Calculated properties

At the r²SCAN level, Au3Ti on amorphous Al2O3 (remark: a learned potential made the glass) shows a metal work function after separation from the dielectric of 4.217 eV and an ideal work of separation with unrelaxed surfaces of 1.604 J m-2.